Task: estimate the r2SCAN meta-GGA result for InGaTeO6 (P-31c, trigonal) (at 600 K).
Answer: grain-interior phonon thermal conductivity parallel to a at 100 nm grain size 4.8 W/m-K, lattice thermal conductivity along the b axis within a single 100 nm grain 4.8 W/m-K and lattice thermal conductivity along the c axis within a single 100 nm grain 4.4 W/m-K